First-principles data

compound & experiment & method & refractive index at long wavelengths & electronic permittivity & refractive index at 589 nm & birefringence at long wavelengths & birefringence at 589 nm & Abbe number \\
\hline
B$_{2}$O$_{3}$-II & B2O3 (amorphous): refractive index 1.485 (at 589 nm); B2O3 (hexagonal, P3121): size of the birefringence 0.033 & r²SCAN shifted to the HSE06 gap & 1.66 & 2.77 & 1.67 & 0.019 & 0.020 & 120 \\